HgP$_2$ in I4$_1$22; PET-MAD-S 1.6 (machine-learned potential); E$_f$ 0.04 eV atom⁻¹
baddeleyite (zirconium oxide), Al replacing Zr complexed with Ca replacing Zr; HSE; association energy (Fermi energy at mid-gap, energy released on pairing) 0.02 eV; association energy (Fermi energy at the conduction band edge, energy released on pairing) 0.02 eV
BiSnF$_5$ in P2$_1$/c; r2SCAN+rVV10; mass per unit volume 6.71 g/cm^3; ΔE vs. competing phases 26 meV per atom; cohesive energy E$_c$ 4.04 eV atom⁻¹
Rb$_2$CuPdF$_6$ in I4/mmm; r2SCAN+U; V$_{zz}$ at the Rb nucleus 1.11 ×10²¹ V/m²; rubidium electric field gradient (EFG) asymmetry parameter 0.00; Rb NQCC (absolute value) 3.58 MHz; max. NQR freq. (Rb) 1.79 MHz; V$_{zz}$ at the Cu nucleus -22.9 ×10²¹ V/m²; copper electric field gradient (EFG) asymmetry parameter 0.00
MgMnN2 in R-3m, at 300 K; r²SCAN; cubic anharmonic force as a percentage of the harmonic force at classical thermal displacements 12; 4ph percentage of the scattering rate of heat-carrying modes 4; coherence contribution to lattice thermal conductivity in percent 1
Sc$_4$PdAg$_2$Ga in R$\bar{3}$m; r²SCAN; unscreened Drude ħω_p 4.48 eV; smallest principal Drude plasma energy ħω_p 4.12 eV; lowest plasmon energy ħω_pl 11.99 eV; −ε′/ε″ (633 nm) 0.03; absorptance averaged over the solar spectrum in the opaque limit 45 %; luminous transmittance T$_{lum}$ for a 10 nm thin film 41 %
Pd$_2$Se$_2$IBr$_3$ in Pm; rVV10; lowest ω$_{opt}$(Γ) (< 0 if imaginary) -54.49 1/cm
TlAgZnF6 in P-31c; r²SCAN; distance to the convex hull 44 meV per atom; cohesive energy E$_c$ 3.28 eV atom⁻¹; mass per unit volume 6.08 g/cm^3; spin-orbit-corrected formation energy per atom -1.968 eV atom⁻¹
Ho$_2$SiO$_5$ (holmium oxyorthosilicate) in P2$_1$/c; r²SCAN (remark: 4f levels left out); distance to the convex hull 11 meV per atom; mass per unit volume 7.41 g/cm^3
LiNi3Ge in Cmcm; r²SCAN; interband part of Im ε(ω) at a photon energy of 0.5 eV 77; interband part of Im ε(ω) at a photon energy of 0.75 eV 41; interband part of Im ε(ω) at a photon energy of 1 eV 30; interband part of Im ε(ω) at a photon energy of 1.25 eV 25; interband part of Im ε(ω) at a photon energy of 1.5 eV 20; interband part of Im ε(ω) at a photon energy of 2 eV 16
MnFe$_5$(PO$_4$)$_6$ in P1; r2SCAN+U shifted to the HSE06 gap; computed blueshift of the absorption onset from the bandgap 0.01 eV; direct absorption onset at α = 10 μm⁻¹ 3.27 eV; direct-transition absorption coefficient α(589 nm) 0.00 per μm; photovoltaic efficiency limit of a 0.5 μm film from direct optical transitions 8.6 %
Pd4AuTe8 in R-3m, No. 166; r2SCAN+rVV10; Re(ε) at 633 nm -8.5; optical dielectric constant (imaginary part, 633 nm) 16
hexagonal trisodium bismuthide in P6$_3$/mmc, hole-type charge carriers; HSE06 with spin–orbit coupling; thermopower at 300 K for a doping level of 1e+20 cm⁻³ 81 μV K⁻¹; thermopower at 300 K for a doping level of 1e+21 cm⁻³ 36 μV K⁻¹
SrGeOSe$_2$ in P2$_1$2$_1$2$_1$; r²SCAN; density of states effective mass for electrons 0.38 m_e; effective density of states in the conduction band at 300 K 5.9e+18 per cm³; energy difference between the first and second conduction bands 0.32 eV; m$_h$* 1.4 m_e; density of states effective mass of holes 1.4 m_e; 300 K effective density of valence-band states N$_V$ 4.3e+19 per cm³
braunite Mn$_7$SiO$_{12}$; HSE; maximum absolute local magnetic moment on Mn (atomic-sphere integration) 4.26 μ_B
Ba$_5$SrAg$_3$ in C2/m; r²SCAN; E$_f$ -0.10 eV atom⁻¹
KAg$_2$PSe$_4$ in I$\bar{4}$2m; LDA (remark: doubtful: it includes the strain energy of another functional's geometry); E$_f$ -0.30 eV atom⁻¹
SrO in P63/mmc; r2SCAN+SOC; harmonic mean of the directional hole effective masses 0.842 m_e
In$_3$PO$_4$ in P6$_3$, O self-interstitial, under the most favorable growth conditions for the defect; r2SCAN with HSE06 band edges (remark: further charges may be stable); formation energy at the VBM for charge state 0 1.61 eV; formation energy at the VBM for charge state -1 2.14 eV; formation energy at the VBM for charge state -2 2.73 eV
KLiCo2Cl6 in C2/c; r2SCAN+U+rVV10; mean net atomic charge of K from Bader analysis 0.87 e; mean net atomic charge of Li from Bader analysis 0.90 e; mean net atomic charge of Co from Bader analysis 1.24 e; mean net atomic charge of Cl from Bader analysis -0.71 e
trigonal CaMg$_2$As$_2$(0001) covered by orthorhombic AlGaN$_2$(100) [wurtzite (11-20)]; r2SCAN+rVV10 with HSE06 band edges; valence-band offset (film minus the substrate) -1.82 eV; conduction-band offset (film minus the substrate) 0.72 eV
EuHfO$_3$Cl in C2/m; r²SCAN; spin splitting between the valence band edges 0.53 eV; width of the fully spin-polarized energy window above the CBM 3.89 eV
NaMnCl4 in C2/c; r2SCAN+U+rVV10; mean net atomic charge of Na from Bader analysis 0.88 e; mean net atomic charge of Mn from Bader analysis 1.60 e; mean net atomic charge of Cl from Bader analysis -0.62 e
AlTeS2 in R-3m; r²SCAN; L* (CIELAB colour) 74; a* -1; CIE b* 28; C* 28